Calculated properties

Within r²SCAN, the (110) C15 YIr$_{2}$ surface (Fd-3m) (YIr-terminated, with Ir beneath) is found to have a work function of 3.58 eV.
Within r²SCAN+D3(BJ)-ATM, the (10-10) Mg$_{5}$Bi surface (R32) (8.0 Å film) is found to have a work function of 3.44 eV.
the (310) Y$_{2}$CrB$_{6}$ surface (Pbam) was studied in r²SCAN, where its work function equals 3.87 eV.
the (20-1) Sm$_{2}$RhGe$_{2}$ surface (C2/m) was studied in r²SCAN, where its work function equals 2.75 eV.
Within r²SCAN, the (10-10) surface of hcp La (P63/mmc) is found to have a work function of 2.95 eV. As measured, La (A3 (hexagonal), P63/mmc) has a work function of 3.3 eV (thermionic emission).
Within r²SCAN, the (116) Mn$_{5}$Ga$_{2}$Al surface (I4/mmm) is found to have a work function of 4.31 eV.
Within r²SCAN, the (11-23) Sc$_{3}$ON surface (R-3) is found to have a work function of 3.34 eV.
Within r²SCAN, the (11-21) ErZnTl surface (P6$_{3}$/mmc) (ZnTl-terminated, with Er beneath) is found to have a work function of 4.08 eV.
Within r²SCAN, the (100) PdBe$_{5}$ surface (F-43m) (terminated by half a plane of Be, with 2 Be beneath) is found to have a work function of 4.83 eV.
the (100) Y$_{3}$HfRh$_{4}$ surface (P4/mmm) (terminated by half a plane of Rh, with Y$_{3}$Hf beneath) was studied in r²SCAN, where its work function equals 3.74 eV.
the (100) LaPdSb$_{2}$ surface (P4/nmm) (9.0 Å film) was studied in HSE06, where its work function equals 3.79 eV.
Within r²SCAN, the (10-10) Nb$_{3}$VSe$_{6}$ surface (P6$_{3}$22) (Nb$_{2}$Se$_{4}$-terminated, with Nb$_{2}$VSe$_{4}$ beneath) is found to have a work function of 4.46 eV.